Calculated properties

- monoclinic O$_{6}$ScSr$_{2}$Zr (space group P2$_{1}$/c): DFT (r2SCAN) K/G 2.07, P-wave velocity V$_{P}$ 6.84 km s⁻¹, sound velocity v$_{T}$ (shear mode) 3.71 km s⁻¹, average sound velocity 4.14 km s⁻¹, Θ$_{D}$ 514 K, κ$_{L}$,min 1.4 W m⁻¹ K⁻¹
- La2TiPt3Ge4 (space group P-4m2): DFT (r2SCAN) Fermi-level DOS including spin-orbit effects 0.45 per eV per atom
- (100)-oriented cubic GaNiTa surface (space group F$\bar{4}$3m), outermost layer TaGa, subsurface Ni, from the bulk band edges: DFT (r2SCAN) valence band maximum below the vacuum level 4.74 eV
- NiVSe2 (space group P21/m): DFT (r2SCAN) V$_{zz}$(Ni) 1.78 ×10²¹ V/m², asymmetry parameter η of the Ni EFG tensor 0.29, magnitude of C$_{Q}$(Ni) 6.96 MHz, highest Ni NQR frequency 3.53 MHz, V$_{zz}$(V) -1.71 ×10²¹ V/m², asymmetry parameter η of the V EFG tensor 0.62
- trigonal BiIn$_{4}$ (space group P$\bar{3}$m1), uniaxial [1$\bar{1}$00] strain of -0.8%: DFT (PBEsol) lowest Γ-point phonon frequency excluding acoustic modes (imaginary reported as negative) 19.27 cm-1
- hexagonal AuBa$_{2}$CuP$_{2}$ (space group P$\bar{6}$m2): r2SCAN+rVV10 V$_{zz}$(Ba) -7.41 ×10²¹ V/m², asymmetry parameter η of the Ba EFG tensor 0.00, magnitude of C$_{Q}$(Ba) 42.3 MHz, highest Ba NQR frequency 21.1 MHz, V$_{zz}$(Cu) 11.3 ×10²¹ V/m², asymmetry parameter η of the Cu EFG tensor 0.00
- hexagonal Ca$_{2}$MoN$_{4}$V (space group P6$_{3}$/mmc), double counting: fixed, bands: r2scan, kelvin: 600: r2SCAN+DMFT at 600 K with a fixed double counting magnetic-ion contribution to the states at the poorer edge of the DMFT gap (0 if there is no gap or a wide band sets it) 0.00 %
- rhombohedral BaInIrSn (space group R3m): DFT (r2SCAN) V$_{zz}$(Ba) -10.1 ×10²¹ V/m², asymmetry parameter η of the Ba EFG tensor 0.00, magnitude of C$_{Q}$(Ba) 57.9 MHz, highest Ba NQR frequency 29.0 MHz, V$_{zz}$(In) 9.91 ×10²¹ V/m², asymmetry parameter η of the In EFG tensor 0.00
- hexagonal CuSnTi (space group P6$_{3}$mc): DFT (r2SCAN) V$_{zz}$(Ti) -5.38 ×10²¹ V/m², asymmetry parameter η of the Ti EFG tensor 0.04, magnitude of C$_{Q}$(Ti) 32.2 MHz, highest Ti NQR frequency 6.89 MHz, V$_{zz}$(Cu) -0.38 ×10²¹ V/m², asymmetry parameter η of the Cu EFG tensor 0.19
- CdAl4As4Se (space group R3m), at 300 K: DFT (r2SCAN) lattice thermal conductivity κ$_{L}$ in the a direction 21 W m⁻¹ K⁻¹, κ$_{L}$ along b 21 W m⁻¹ K⁻¹, phonon thermal conductivity parallel to c 5.5 W m⁻¹ K⁻¹
- trigonal As$_{3}$Ga$_{2}$In$_{2}$Sb (space group P3m1), uniaxially strained by +1.6% along [1$\bar{1}$00], zero transverse strain: DFT (PBEsol) lowest Γ-point phonon frequency excluding acoustic modes (imaginary reported as negative) 28.52 cm-1
- MgSc2SiN4 (space group I-42m), on the lattice of MgGa2SiN4: DFT (PBEsol) lowest Γ-point phonon frequency excluding acoustic modes (imaginary reported as negative) 236.7 cm-1, average electronic part of the relative permittivity 5.913, polarization-averaged long-wavelength refractive index 2.432, birefringence Δn (n$_{e}$ − n$_{o}$) 0.047